DFT results

Compound  Symmetry  Functional  Remark  Result
Ca4TbO(BO3)3  Cm  r2SCAN  signs depend on the cell's orientation  Pockels coefficient (r62) -1.43 pm/V; Pockels coefficient (r42) -1.08 pm/V; Pockels coefficient (r33) 1.06 pm/V; Pockels coefficient (r21) -1.03 pm/V; Pockels coefficient (r31) 1.03 pm/V; Pockels coefficient (r11) 0.92 pm/V
BaK₄O₉Si₃  Ama2  r2SCAN  signs depend on the cell's orientation  Pockels coefficient (r33) 1.04 pm/V; Pockels coefficient (r13) -0.61 pm/V; Pockels coefficient (r23) -0.56 pm/V; Pockels coefficient (r51) -0.45 pm/V; Pockels coefficient (r42) -0.40 pm/V
As₄Ga₄SZn  R3m  r2SCAN  signs depend on the cell's orientation  Pockels coefficient (r33) 2.59 pm/V; Pockels coefficient (r22) -2.00 pm/V; Pockels coefficient (r51) -1.33 pm/V; Pockels coefficient (r13) -1.31 pm/V
HORb  Cmc2₁  r2SCAN  signs depend on the cell's orientation  Pockels coefficient (r23) 1.99 pm/V; Pockels coefficient (r13) 1.41 pm/V; Pockels coefficient (r42) 0.86 pm/V; Pockels coefficient (r33) 0.71 pm/V; Pockels coefficient (r51) -0.44 pm/V
Bi₂GeO₅  Cmc2₁  r2SCAN  signs depend on the cell's orientation  Pockels coefficient (r23) 8.91 pm/V; Pockels coefficient (r42) 7.01 pm/V; Pockels coefficient (r33) 4.66 pm/V; Pockels coefficient (r13) 3.95 pm/V; Pockels coefficient (r51) 2.20 pm/V
AsCa₂PZn  Cmc2₁  r2SCAN  signs depend on the cell's orientation  Pockels coefficient (r23) 1.26 pm/V; Pockels coefficient (r33) 1.10 pm/V; Pockels coefficient (r13) 0.47 pm/V; Pockels coefficient (r51) -0.22 pm/V; Pockels coefficient (r42) 0.12 pm/V